First-principles data

When BaTiS3 (C2/m) is calculated with r2SCAN+SOC, the conventional cell volume (20 atoms) is 468.1 Å³. When Al3NiNb2 (R-3m) is calculated with DFT (PBEsol), the conventional cell volume (hexagonal axes) is 263.4 Å³, the number of formula units Z is 3 and the volume per atom is 14.63 Å³. We ran PET-OMat-S (machine-learned potential) on HfLaGe (P4/nmm) and found that its conventional cell volume (Z = 2) is 152.6 Å³. We ran DFT (PBEsol) on cubic gallium monophosphide and found that its conventional cell volume (Z = 4) is 161.0 Å³ and its volume per atom is 20.12 Å³. We ran vdW-DF3-opt1 on gallium mononitride (GaN) (Fmm2) and found that its conventional cell volume is 106.7 Å³ and its number of atoms in the cell is 8. We ran DFT (r2SCAN) on ZnBa2Se3 (Pnma) and found that its conventional cell volume (24 atoms) is 722.4 Å³. We ran rev-vdW-DF2 on YGe3 (Cmcm) and found that its conventional cell volume is 340.2 Å³ and its number of formula units Z is 4. We ran DFT (r2SCAN) on Sn6Zn3La2 (Cmcm) and found that its conventional cell volume is 1104 Å³, its number of formula units Z is 4 and its volume per atom is 25.08 Å³. When permanganate of potash (KMnO4) (Pnma) is calculated with DFT (r2SCAN), the conventional cell volume is 375.8 Å³ and the number of formula units Z is 4. When TiKS2 (R3m) is calculated with DFT (r2SCAN), the conventional cell volume (hexagonal axes) is 252.4 Å³ and the number of atoms in the cell is 12. We ran LAK on mercury(II) sulfate (HgSO4) (Pmn2_1) and found that its conventional cell volume is 157.3 Å³ and its number of atoms in the cell is 12. When rubidium triborate (RbB3O5) (I-4) is calculated with DFT (r2SCAN), the conventional cell volume is 222.5 Å³, the number of atoms in the cell is 18 and the volume per atom is 12.36 Å³. When LaRu2B2 (Fddd) is calculated with DFT (PBE), the conventional cell volume (Z = 8) is 609.2 Å³. We ran PBE+D3(BJ) on ordered Al1.5In1.5N2P (Amm2) and found that its conventional cell volume (24 atoms) is 387.1 Å³. When InCaBr3 (Cmcm) is calculated with r2SCAN+rVV10, the conventional cell volume is 634.8 Å³, the number of atoms in the cell is 20 and the volume per atom is 31.74 Å³. When PbIr8ThSr2Ge6Si2 (P4/mmm) is calculated with DFT (PBEsol), the conventional cell volume is 361.0 Å³ and the number of formula units Z is 1. When Ni9GeSb2 (P4/mmm) is calculated with DFT (r2SCAN), the conventional cell volume (12 atoms) is 144.7 Å³. We ran DFT (PBE) on Os2Ca5N6 (I4/mmm) and found that its conventional cell volume is 408.7 Å³ and its number of formula units Z is 2. We ran DFT (r2SCAN) on Sn2Hg3Sr3 (Cmcm) and found that its conventional cell volume (Z = 4) is 966.4 Å³ and its volume per atom is 30.20 Å³. When SnHfAl15La15O48 (R3) is calculated with DFT (r2SCAN), the conventional cell volume (hexagonal axes) is 2666 Å³ and the number of formula units Z is 3. When MoKOCl4 (P4) is calculated with r2SCAN+U+rVV10, the conventional cell volume (Z = 1) is 176.9 Å³ and the volume per atom is 25.27 Å³. We ran revPBE+D3 on akimotoite (magnesium metasilicate) (R-3) and found that its conventional cell volume (hexagonal axes) is 264.6 Å³ and its number of formula units Z is 6. When Ti3Si (Fm-3m) is calculated with DFT (r2SCAN), the conventional cell volume (Z = 4) is 247.3 Å³. We ran DFT (PBEsol) on In3BAsSb3 (R3m) and found that its conventional cell volume (hexagonal axes, 24 atoms) is 688.3 Å³ and its volume per atom is 28.68 Å³.